First-principles data

[GFN1-xTB (tight binding)] Al6Ga2P7N (Cm): cell volume V (Z = 2) = 654.9 Å³, volume per atom = 20.47 Å³
[PBE0] KTaF6 (potassium hexafluorotantalate) (R-3): cell volume V (hexagonal axes, Z = 3) = 400.1 Å³
[DFT (PBEsol)] SrO4 (C2/c): cell volume V = 243.4 Å³, number of atoms in the cell = 20
[HSEsol] K3O4Cl (I4/mmm): cell volume V (Z = 2) = 322.8 Å³
[r2SCAN meta-GGA] Rb2TeO4 (I4/mmm): cell volume V (Z = 2) = 225.5 Å³
[PET-OMat-S (machine-learned potential)] TiSiO4 (P2/c): cell volume V = 109.8 Å³, number of formula units Z = 2
[MACE-MPA-0+D3(BJ) (machine-learned potential)] Al2AsPO8 (I-4): cell volume V (48 atoms) = 764.1 Å³
[TM] ScPt2In (P63/mmc): cell volume V (8 atoms) = 147.8 Å³, volume per atom = 18.47 Å³
[MACE-MPA-0 (machine-learned potential)] Au (Im-3m): cell volume V = 36.42 Å³, number of atoms in the cell = 2
[DFT (PBEsol)] NiAuZn3 (P21/m): cell volume V = 135.3 Å³, number of atoms in the cell = 10
[r2SCAN meta-GGA] EuZnIO6 (P312): cell volume V (9 atoms) = 116.4 Å³
[DFT (PBEsol)] MgZnPb4Sn2Se4S4 (Pm): cell volume V (16 atoms) = 392.2 Å³, volume per atom = 24.51 Å³